formula; symmetry; theory; remark; result
Na3Li(N3)4; No. 89; r²SCAN; -; net magnetisation per formula unit 0.00 Bohr magnetons
(CNCl)3(CO2); Pmm2; r²SCAN; -; total spin moment 0.00 μB/formula unit
auric bromide (AuBr3); No. 140; r²SCAN+rVV10; -; magnetic moment 0.00 μB/formula unit
Ca2Be3SnAs4; No. 166; r²SCAN+rVV10; -; net moment 0.00 μB/formula unit
Cs2InCrCl6; No. 225; HISS; not the ground state; total spin moment per formula unit 3.0 μB
LaAgSb2; No. 139; r²SCAN+rVV10; -; net moment per formula unit 0.00 μB
NaFeO3; R-3; LAK; -; net magnetic moment 0.00 μB per formula unit
In3Sn2Mo2S4; No. 166; r²SCAN+rVV10; -; magnetic moment 0.00 μB per formula unit
Fe2NiRh; No. 139; r²SCAN; -; net magnetisation per formula unit 7.91 Bohr magnetons
Ba3MnSb2O9; C2/c; r²SCAN+U; -; magnetic moment 0.00 μB per formula unit
SrMnIrAs2; No. 22; WC; -; net moment per formula unit 0.00 μB
FeIr2Zn; No. 123; GGA-PBEsol; -; magnetic moment per formula unit 0.00 μB